DFT results

We ran HSE06 hybrid DFT on KMnCl3·2H2O (P-1) and found that its computed VBM–CBM gap is 5.08 eV.

When TiCu2Al (P4/mmm) is calculated with HSE06 hybrid DFT, the computed VBM–CBM gap is 0.00 eV.

We ran DD-r²SCANH with spin-orbit coupling on hexagonal InAlS3 (P6_1, No. 169) and found that its computed VBM–CBM gap is 4.09 eV.

When triclinic Li2C2O2N8·4H2O (P-1, No. 2) is calculated with HSE06 hybrid DFT, the computed VBM–CBM gap is 4.43 eV.

We ran WC on the (11-20) face of trigonal La3P2S (P-3m1, No. 164) (4.2 Å film) and found that its computed VBM–CBM gap is 0.00 eV.

We ran r2SCAN meta-GGA on tetragonal Tm5Os4Ge10 (P4/mbm, No. 127) (remark: 4f levels left out) and found that its computed VBM–CBM gap is 0.00 eV.

We ran optB88-vdW on Co3Cu2 (R-3m) and found that its computed VBM–CBM gap is 0.00 eV.

We ran HSE06@PBE on cubic Tl2NaRhF6 (Fm-3m, No. 225) and found that its computed VBM–CBM gap is 3.97 eV.

When triclinic Mg3Ti4(PO4)6 (P-1, No. 2) is calculated with HSE06 hybrid DFT, the computed VBM–CBM gap is 2.83 eV.

We ran HSE06 hybrid DFT on rhombohedral Mg2AuN (R-3m, No. 166) and found that its computed VBM–CBM gap is 0.00 eV.

When orthorhombic Pb3CdSe4 (Amm2, No. 38) (at 1 GPa) is calculated with M08-SO, the computed VBM–CBM gap is 2.60 eV.

When KSrRhF6 (P312) (+1.5% biaxial strain in the (11-20) plane) is calculated with RS-DDH, the computed VBM–CBM gap is 7.36 eV.

We ran HSE06 hybrid DFT on cubic Cu6ScO8Cl (Fm-3m, No. 225) and found that its computed VBM–CBM gap is 0.00 eV.

When orthorhombic AmV2O5 (Pmmn, No. 59) is calculated with HSE06 hybrid DFT, the computed VBM–CBM gap is 0.46 eV.

When monoclinic Li2NiBr5 (Cm, No. 8) is calculated with HSE06 hybrid DFT, the computed VBM–CBM gap is 1.00 eV.

When ScPd5P (P4/mmm) is calculated with HSE06 hybrid DFT, the computed VBM–CBM gap is 0.00 eV.

We ran GW (G0W0@HSE06) on C2HgN2Te2 (P21/c) and found that its computed VBM–CBM gap is 3.58 eV.

We ran r2SCAN meta-GGA on LiLaEuS3 (C2/m) and found that its computed VBM–CBM gap is 0.00 eV.

We ran HSE06+D3(BJ) on SrBi2O4 (R-3m) (+3% uniaxial strain along [11-20]) and found that its computed VBM–CBM gap is 3.08 eV.

When tetragonal Ag2MnSiS4 (I-4, No. 82) is calculated with HSE06 hybrid DFT, the computed VBM–CBM gap is 2.90 eV.

We ran B1WC on rhombohedral HfTiSnS6 (R-3, No. 148) (+2.25% uniaxial strain along [11-20]) and found that its computed VBM–CBM gap is 1.13 eV.

We ran r2SCAN meta-GGA on tetragonal Hf3ZrPd2 (P4mm, No. 99) and found that its computed VBM–CBM gap is 0.00 eV.

We ran HSE06 hybrid DFT on Au4In2Sn3BiSb2 (I-42m) and found that its computed VBM–CBM gap is 0.00 eV.

When tetragonal Hf2Ti2MoIr3 (I-4m2, No. 119) (+0.5% biaxial strain in the (001) plane) is calculated with DFT (PBEsol), the computed VBM–CBM gap is 0.00 eV.